First-principles data

1. Ba4CoS5 in P21/m: HSE cell volume (20 atoms) 587.6 Å³, volume per atom 29.38 Å³
2. PbCdTe₂ in P3m1: PET-MAD-S 1.6 (machine-learned potential) cell volume 163.5 Å³, number of atoms in the cell 4
3. NaBaNb₂O₆ in P4/mmm: r²SCAN cell volume 130.8 Å³, number of atoms in the cell 10
4. rammelsbergite (NiAs₂) in Pnnm: GGA-PBE cell volume (6 atoms) 100.3 Å³
5. Pt₂NiPd₂ in Cm: LDA cell volume (Z = 2) 136.7 Å³
6. GeSb₂Te₄ in R3m: rev-vdW-DF2 cell volume (hexagonal axes, 21 atoms) 654.8 Å³
7. TaFeIrAl in F4̄3m: LDA cell volume (Z = 4) 219.2 Å³
8. TiAg₂Al in P4/mmm: GGA-PBEsol cell volume 64.85 Å³, number of atoms in the cell 4
9. MnRh2Al3 in P4/mmm: HSE (remark: doubtful) cell volume (6 atoms) 81.97 Å³, volume per atom 13.66 Å³
10. Co₅Ni₇ in Cmmm: EAM (force field) cell volume (24 atoms) 264.1 Å³
11. NbRuSi in F4̄3m: GGA-PBE cell volume 206.6 Å³, number of atoms in the cell 12
12. Ta4Ge2C in Pbam: r²SCAN cell volume (Z = 2) 219.0 Å³, volume per atom 15.64 Å³
13. Ag₂HgGeF₈ in P2: r2SCAN+D4 cell volume (12 atoms) 178.9 Å³
14. chalcopyrite ZnGeSb₂ in I4̄2d: LDA cell volume (16 atoms) 441.0 Å³
15. HfTiSi4 in F222: PET-OMAD-S (machine-learned potential) cell volume 357.1 Å³, number of formula units Z 4
16. HgZnSSe in P3m1: GGA-PBEsol cell volume 191.0 Å³, number of formula units Z 2
17. NiIr2Cu3 in Pmmm: LDA cell volume 71.34 Å³, number of atoms in the cell 6, volume per atom 11.89 Å³
18. TiVO₄ in Imm2: r2SCAN+rVV10 cell volume 133.0 Å³, number of atoms in the cell 12
19. Ba₂RhTaO₆ in Fm3̄m: HSE cell volume 526.2 Å³, number of atoms in the cell 40
20. W₂MoS₅Se in Cm: MACE-MPA-0+D3(BJ) (machine-learned potential) cell volume 325.7 Å³, number of formula units Z 2
21. BaSrGa2Sn2 in P4mm: SevenNet-0 (machine-learned potential) cell volume 185.4 Å³, number of formula units Z 1, volume per atom 30.90 Å³
22. ordered Hg₀.₂Zn₀.₈Te in I4̄: HSEsol cell volume (20 atoms) 580.2 Å³, volume per atom 29.01 Å³
23. YRh₄Al₃ in R3̄m: r²SCAN cell volume (hexagonal axes, Z = 3) 359.3 Å³
24. TlTe in I4/mcm: r2SCAN+rVV10 cell volume (Z = 16) 1043 Å³, volume per atom 32.58 Å³
25. CuPt-type InGaAs₂: GGA-PBE cell volume (hexagonal axes) 320.2 Å³, number of formula units Z 3, volume per atom 26.69 Å³
26. ordered PdIn₀.₇₅Ga₀.₂₅ in Im3̄m: GGA-PBEsol cell volume (16 atoms) 264.2 Å³
27. Ca2Al2O5 in Ima2: r2SCAN+rVV10 cell volume (36 atoms) 403.2 Å³, volume per atom 11.20 Å³
28. Mg₈Al₈PO₈N₇ in P1: HSE cell volume 371.2 Å³, number of formula units Z 1
29. rutile SnO₂ in P4₂/mnm: rigid-ion Morse (force field) cell volume (6 atoms) 71.80 Å³, volume per atom 11.97 Å³
30. MnCo₂Pd in P4mm: LDA (remark: doubtful: it relaxed to a cell whose proportions differ from the given one's by over 8%) cell volume (Z = 1) 44.29 Å³
31. NaMg₂InS₄ in I4̄2m: GGA-PBEsol cell volume 389.8 Å³, number of atoms in the cell 16
32. Sr₂SiF₈ in C2/m: r2SCAN+D3(BJ) cell volume (22 atoms) 307.3 Å³